Mg2ScPN4 (space group No. 31)
functional: r²SCAN
energy spacing of the two uppermost valence bands: 0.00 eV

6H-PbI2 (space group P3m1)
functional: r²SCAN+rVV10
energy spacing of the two uppermost valence bands: 0.08 eV

IrAsS (space group Pca21)
functional: r²SCAN
energy spacing of the two uppermost valence bands: 0.00 eV

GeO2 (space group C2)
functional: r²SCAN
energy spacing of the two uppermost valence bands: 0.02 eV

Rb3SmTb2S6 (space group No. 12)
functional: r²SCAN+rVV10
energy spacing of the two uppermost valence bands: 0.00 eV

C13H7ClN2O2 (space group No. 2)
functional: r²SCAN+rVV10
energy spacing of the two uppermost valence bands: 0.24 eV

CdSbAsO6 (space group No. 163)
functional: r²SCAN
energy spacing of the two uppermost valence bands: 0.00 eV

SrInP (space group No. 156)
functional: r²SCAN+rVV10
energy spacing of the two uppermost valence bands: 1.48 eV

Ag2SbPS4 (space group No. 8)
functional: r²SCAN
energy spacing of the two uppermost valence bands: 0.13 eV

MgIn2F4 (space group I4/mmm)
functional: r²SCAN
energy spacing of the two uppermost valence bands: 0.15 eV

Ba2HOBr (space group No. 67)
functional: r²SCAN+rVV10
energy spacing of the two uppermost valence bands: 0.00 eV

KAgC2 (space group No. 123)
functional: r²SCAN
energy spacing of the two uppermost valence bands: 0.00 eV

K3Y2BiS6 (space group No. 12)
functional: r²SCAN+rVV10
energy spacing of the two uppermost valence bands: 0.28 eV

Ba3Tm2O5F2 (space group No. 139)
functional: r²SCAN
energy spacing of the two uppermost valence bands: 0.00 eV

Ca2CdAs2 (space group No. 36)
functional: r²SCAN+rVV10
energy spacing of the two uppermost valence bands: 0.04 eV

AlSiSe3 (space group No. 162)
functional: r²SCAN+rVV10
energy spacing of the two uppermost valence bands: 0.21 eV